First-principles data

Calculations on the neutral Bi self-interstitial in intermetallic ScZrBi (space group I4/mmm) (30-atom cell, from the pure elements) with DFT-r2SCAN yield a ΔEf of 2.72 eV.